DFT results

DFT (r2SCAN) run on V2K2RbCsO7 (space group C2/m) finished: average Bader volume of Cs = 32.5 Å³, average Bader volume of Rb = 25.4 Å³, average Bader volume of K = 21.9 Å³, average Bader volume of V = 7.7 Å³, average Bader volume of O = 19.3 Å³
PBEsol+SOC run on VAsSiO (space group Pmma), on the lattice of CrAsSiO finished: DOS near EF (about ±0.2 eV) = 0.561 states/eV per atom, maximum spin magnetic moment on a single atom = 1.216 μ_B, largest absolute orbital contribution to an atom's magnetic moment = 0.029 μ_B